At the r2SCAN meta-GGA level, cubic LiRhO2 shows a conventional cell volume of 609.9 Å³ and a number of formula units Z of 16.
According to PET-MAD-S 1.6 (machine-learned potential), Sr4ZnCd (P4/nmm) has a volume of the conventional unit cell (12 atoms) of 468.9 Å³.
According to r2SCAN meta-GGA, Cd3Al2Ge3O12 garnet has a unit cell volume of 1768 Å³ and a number of atoms in the cell of 160.
At the r2SCAN meta-GGA level, Th3Ni4Sb4 (I-42m) shows a volume of the conventional unit cell (22 atoms) of 538.6 Å³ and a volume per atom of 24.48 Å³.
According to vdW-DF, tetragonal SrWO4 has a unit cell volume (24 atoms) of 380.2 Å³ and a volume per atom of 15.84 Å³.
According to BEEF-vdW, V2CAs MAX phase has a cell volume V of 95.60 Å³, a number of formula units Z of 2 and a volume per atom of 11.95 Å³.
At the CHGNet 0.3.0 (machine-learned potential) level, TaAu5 (C2/m) (remark: doubtful: it relaxed to a cell whose proportions differ from the given one's by over 8%) shows a unit-cell volume of 217.6 Å³, a number of atoms in the cell of 12 and a volume per atom of 18.14 Å³.
At the r2SCAN meta-GGA level, MgZnO2 (P3m1) shows a cell volume V of 47.24 Å³ and a number of formula units Z of 1.